Simulation summary

## SnGeSi2O8 (Pm), +0.75% (001) biaxial strain
rigid-ion Morse (force field) results
total energy per atom referenced to zero strain: 1.465 meV per atom
direction-averaged in-plane stress σip (positive for tension): 3.273 GPa

## wurtzite ZnS, +3% (0001) biaxial strain
PET-OMat-S+D3(BJ) (machine-learned potential) results
total energy per atom referenced to zero strain: 15.61 meV per atom
direction-averaged in-plane stress σip (positive for tension): 4.187 GPa

## RuCo (P3m1), -1% (0001) biaxial strain
MACE-MPA-0 (machine-learned potential) results
total energy per atom referenced to zero strain: 4.254 meV per atom
direction-averaged in-plane stress σip (positive for tension): -5.542 GPa

## CaF2 (Fm-3m), +0.5% uniaxial strain along [001]
PET-MAD-S 1.6 (machine-learned potential) results
total energy per atom referenced to zero strain: 0.146 meV per atom
longitudinal stress in uniaxial tension (+) or compression (−): 0.671 GPa